{"formula": "FeSi-type RuGe", "xc": "MACE-MPA-0 (machine-learned potential)", "volume of the unit cell [Å³]": 117.0, "number of atoms in the cell": 8}
{"formula": "DyRu2P2", "sg": "I4/mmm", "xc": "r²SCAN", "volume of the unit cell (Z = 2) [Å³]": 154.9}
{"formula": "CsBi3Se5", "sg": "Pnma", "xc": "r2SCAN+rVV10", "volume of the unit cell [Å³]": 1164, "number of formula units Z": 4}
{"formula": "Na2SnZrSe3S", "sg": "Pm", "xc": "GGA-PBEsol", "volume of the unit cell (8 atoms) [Å³]": 188.6, "volume per atom [Å³]": 23.57}
{"formula": "SbAs", "sg": "C2/m", "xc": "r2SCAN+rVV10", "volume of the unit cell [Å³]": 218.7, "number of atoms in the cell": 8}
{"formula": "Sn4TeSe3", "sg": "Pm", "xc": "r2SCAN+rVV10", "volume of the unit cell [Å³]": 228.4, "number of atoms in the cell": 8}
{"formula": "Zr2SiGeO8", "sg": "I-4", "xc": "rigid-ion Morse (force field)", "volume of the unit cell (24 atoms) [Å³]": 246.0}
{"formula": "Cr5Si", "sg": "P-3m1", "xc": "GGA-PBEsol", "volume of the unit cell [Å³]": 66.79, "number of atoms in the cell": 6}
{"formula": "LaCd3Al2", "sg": "P6/mmm", "xc": "r2SCAN+SOC", "volume of the unit cell [Å³]": 135.7, "number of formula units Z": 1}
{"formula": "Ag2PbSeTe2", "sg": "Cmc21", "xc": "r²SCAN", "volume of the unit cell [Å³]": 785.8, "number of formula units Z": 4}
{"formula": "rock-salt YP", "sg": "Fm-3m", "xc": "r2SCAN+rVV10", "volume of the unit cell [Å³]": 181.9, "number of formula units Z": 4}
{"formula": "V2MnSi6", "sg": "C222", "xc": "PET-OMat-S (machine-learned potential)", "volume of the unit cell [Å³]": 222.0, "number of formula units Z": 2}
{"formula": "InGaS2", "sg": "C2/c", "xc": "LDA", "volume of the unit cell [Å³]": 353.8, "number of atoms in the cell": 16}
{"formula": "RuWO6", "sg": "P2_1", "xc": "r2SCAN+rVV10", "volume of the unit cell [Å³]": 590.4, "number of atoms in the cell": 48}
{"formula": "SiS2", "sg": "I4/mcm", "xc": "r²SCAN", "volume of the unit cell (Z = 4) [Å³]": 218.6}
{"formula": "Ga5AlP6", "sg": "Cm", "xc": "GGA-PBE", "volume of the unit cell (24 atoms) [Å³]": 500.4}